DFT results

Task: estimate the r²SCAN result for RbGe3TaO9 (P-6c2).
Answer: average QTAIM atomic volume of Rb 27.7 Å³, average QTAIM atomic volume of Ge 7.9 Å³, average QTAIM atomic volume of Ta 8.9 Å³ and average QTAIM atomic volume of O 16.9 Å³